DFT results

We ran HSE06 on cubic Cu₂P [Fm3̄m] and found that its cell volume is 165.2 Å³ and its number of atoms in the cell is 12.
When Cu3FeSb2 [P4mm] is calculated with MACE-MPA-0 (machine-learned potential), the cell volume (Z = 1) is 96.26 Å³.
When C15 TaV2 [Fd-3m] is calculated with HSEsol, the cell volume (24 atoms) is 346.3 Å³.
When trigonal Y₃Al₂InN₆ [P3m1] is calculated with PBEsol, the volume of the conventional unit cell is 178.3 Å³ and the number of atoms in the cell is 12.
We ran PBE on rhombohedral Sr₂Au₃P₂I [R3̄m] and found that its unit cell volume (hexagonal axes) is 638.9 Å³ and its number of atoms in the cell is 24.
We ran PBE on cubic Na₄Br₃Cl [Pm3̄m] and found that its volume of the unit cell is 211.3 Å³ and its number of formula units Z is 1.
When pyrargyrite (Ag₃SbS₃) is calculated with PET-OMat-S (machine-learned potential), the cell volume V (hexagonal axes, 42 atoms) is 990.7 Å³.
We ran r2SCAN on Be6Al2O9 [P-31m] and found that its cell volume V (34 atoms) is 255.0 Å³.
We ran r2SCAN on orthorhombic Cs₂PdBi₂ [Cmcm] and found that its conventional cell volume is 833.8 Å³ and its number of formula units Z is 4.
We ran HSE06 on Ba2MgBi2 [Cmc21] and found that its unit cell volume (20 atoms) is 807.6 Å³ and its volume per atom is 40.38 Å³.
When orthorhombic MnFeNi₂ [Pmmm] is calculated with MEAM (force field), the volume of the conventional unit cell (4 atoms) is 46.40 Å³.
When tetragonal Ag₂BeGeSe₄ [I4̄] is calculated with r2SCAN, the volume of the conventional unit cell (Z = 2) is 368.2 Å³.
When monoclinic ordered SnS₀.₇₅Te₀.₂₅ [C2/m] is calculated with LDA, the unit cell volume is 402.2 Å³, the number of atoms in the cell is 16 and the volume per atom is 25.14 Å³.
When rhombohedral AlSe [R3̄m] is calculated with rVV10 (remark: doubtful: it relaxed to a cell whose proportions differ from the given one's by over 8%), the unit cell volume (hexagonal axes, Z = 6) is 309.6 Å³.
We ran r2SCAN+rVV10 on Y2BiO5 [P21] and found that its unit-cell volume (Z = 4) is 461.8 Å³ and its volume per atom is 14.43 Å³.
When monoclinic Rb₂InGaAs₂O [Cm] is calculated with r2SCAN, the unit cell volume (14 atoms) is 366.7 Å³ and the volume per atom is 26.19 Å³.
When monoclinic Ba₂TaNbO₇ [Cm] is calculated with PBEsol, the cell volume V (22 atoms) is 440.7 Å³.
We ran AM05 on cubic perovskite PbTiO₃ and found that its unit cell volume (Z = 1) is 60.13 Å³.
We ran PBEsol on tetragonal YRu₂P₂ [I4/mmm] and found that its unit-cell volume (Z = 2) is 152.5 Å³.
When rhombohedral CdInAsTe [R3m] is calculated with SCAN+rVV10, the unit cell volume (hexagonal axes) is 372.7 Å³, the number of formula units Z is 3 and the volume per atom is 31.06 Å³.
We ran r2SCAN on monoclinic Ga₂NAs [Cm] and found that its unit cell volume is 397.1 Å³ and its number of formula units Z is 6.
We ran r2SCAN+SOC on orthorhombic TiRh₅ [Cmmm] and found that its cell volume (12 atoms) is 166.8 Å³.
We ran PET-MAD-S 1.6 (machine-learned potential) on orthorhombic TaW₂MoAs₄ [Amm2] and found that its unit cell volume is 263.5 Å³ and its number of formula units Z is 2.
When cubic LiNaS [F4̄3m] is calculated with LDA, the volume of the unit cell is 222.8 Å³ and the number of atoms in the cell is 12.